Calculated properties

Formula & Space group & Theory & Total magnetic moment per atom [μB/atom] \\
\hline
SrLa$_2$Y & R3m & r2SCAN meta-GGA & 0.13 \\
Tl2Ba2CuO6 & Cmce & r2SCAN meta-GGA & 0.00 \\
CaPuO$_2$(SeO$_3$)$_2$ & P$\bar{1}$ & r²SCAN+U & 0.17 \\
pyrite-type cobalt diselenide & - & revPBE & 0.31 \\
MgCdZn$_2$O$_4$ & I$\bar{4}$2m & HSE06 hybrid DFT & 0.00 \\
HfFe$_2$P$_2$ & P2$_1$/m & r2SCAN meta-GGA & 0.00 \\
RuO2 & Pa-3 & MS2 & 0.01 \\
BaSc$_{31}$S$_{32}$ & P4mm & r2SCAN meta-GGA & 0.00 \\